First-principles data

BaLa$_{2}$O$_{4}$ (Pnma) was studied in r2SCAN, where its C$_{V}$ at 50 K equals 41.3 J/(mol K), its C$_{V}$ at 100 K equals 89.6 J/(mol K), its C$_{V}$ at 200 K equals 137.9 J/(mol K), its C$_{V}$ at 298 K equals 155.4 J/(mol K), its C$_{V}$ at 600 K equals 169.4 J/(mol K) and its C$_{V}$ at 1000 K equals 172.9 J/(mol K).
Within PET-OMAD-S (machine-learned potential), half-Heusler LuNiSb (F-43m) (at 2 GPa) is found to have a minimum optical phonon frequency ω$_{min}$ at the Γ point (imaginary modes negative) of 160.9 1/cm, a direction-averaged CLTE at 300 K of 9.220 ×10⁻⁶ K⁻¹, a heat-capacity-weighted average of the mode Grüneisen parameters at 300 K of 1.428, a C$_{p}$ at 300 K of 72.54 J/(mol K) and an entropy at 298.15 K of 109.83 J/(mol K).
Within r2SCAN, BaMoRuP2 (I-4m2) is found to have an E$_{hull}$ of 91 meV per atom, an atomization energy per atom of 5.00 eV atom⁻¹, an electronic DOS g(E$_{F}$) of 0.60 per eV per atom, a γ$_{bare}$ of 7.05 mJ/(mol K²) and a D$_{calc}$ of 6.36 g/cm^3.
Within r2SCAN, Hf$_{3}$Ni$_{2}$Si$_{3}$ (Cmcm) is found to have an entropy of lattice vibrations at 50 K of 17.6 J/(mol K), an entropy of lattice vibrations at 100 K of 66.4 J/(mol K), an entropy of lattice vibrations at 200 K of 157.6 J/(mol K), an entropy of lattice vibrations at 298 K of 224.8 J/(mol K), an entropy of lattice vibrations at 600 K of 356.0 J/(mol K) and an entropy of lattice vibrations at 1000 K of 456.0 J/(mol K).
Within PET-OMAD-S (machine-learned potential), GeSi7 (Cmm2) is found to have a minimum optical phonon frequency ω$_{min}$ at the Γ point (imaginary modes negative) of 94.53 1/cm, a direction-averaged CLTE at 300 K of 2.950 ×10⁻⁶ K⁻¹, a heat-capacity-weighted average of the mode Grüneisen parameters at 300 K of 0.437, a C$_{p}$ at 300 K of 164.96 J/(mol K) and an entropy at 298.15 K of 179.92 J/(mol K).
Within r2SCAN, CaCu$_{2}$Ga (P6$_{3}$/mmc) is found to have an E$_{hull}$ of 8 meV per atom, an atomization energy per atom of 3.48 eV atom⁻¹, an electronic DOS g(E$_{F}$) of 0.36 per eV per atom, a γ$_{bare}$ of 3.40 mJ/(mol K²) and a D$_{calc}$ of 5.22 g/cm^3.
Within r2SCAN, ScFe$_{6}$Ga$_{6}$ (Immm) is found to have a C$_{V}$ at 50 K of 65 J/(mol K), a C$_{V}$ at 100 K of 179 J/(mol K), a C$_{V}$ at 200 K of 273 J/(mol K), a C$_{V}$ at 298 K of 300 J/(mol K), a C$_{V}$ at 600 K of 318 J/(mol K) and a C$_{V}$ at 1000 K of 322 J/(mol K).
Mg$_{3}$In$_{4}$Ga (C2/m) was studied in r2SCAN, where its E$_{hull}$ equals 82 meV per atom, its atomization energy per atom equals 2.24 eV atom⁻¹, its electronic DOS g(E$_{F}$) equals 0.37 per eV per atom, its γ$_{bare}$ equals 7.04 mJ/(mol K²) and its D$_{calc}$ equals 5.32 g/cm^3.
Within PBEsol+DMFT, the (100) facet of ErTiSi (P4/nmm) (t$_{film}$ = 4.0 Å) is found to have an electronic specific-heat coefficient γ of 24.348 mJ/(mol K²).
Sc2ZrNi3Al3 (Amm2) was studied in r2SCAN, where its E$_{hull}$ equals 3 meV per atom, its atomization energy per atom equals 4.93 eV atom⁻¹, its electronic DOS g(E$_{F}$) equals 0.62 per eV per atom, its γ$_{bare}$ equals 13.05 mJ/(mol K²) and its D$_{calc}$ equals 5.14 g/cm^3.
Ge$_{22}$Sb$_{20}$Te$_{33}$Se$_{25}$ glass (at.%) was studied in r2SCAN+rVV10 (remark: a learned potential made the glass), where its phonon entropy S$_{ph}$ (T = 300 K) equals 5.53 k_B per atom and its zero-point energy equals 21.0 meV per atom.
Within r2SCAN, C-type Er$_{2}$Si$_{2}$O$_{7}$ is found to have an entropy of lattice vibrations at 50 K of 14 J/(mol K), an entropy of lattice vibrations at 100 K of 50 J/(mol K), an entropy of lattice vibrations at 200 K of 126 J/(mol K), an entropy of lattice vibrations at 298 K of 192 J/(mol K), an entropy of lattice vibrations at 600 K of 345 J/(mol K) and an entropy of lattice vibrations at 1000 K of 474 J/(mol K).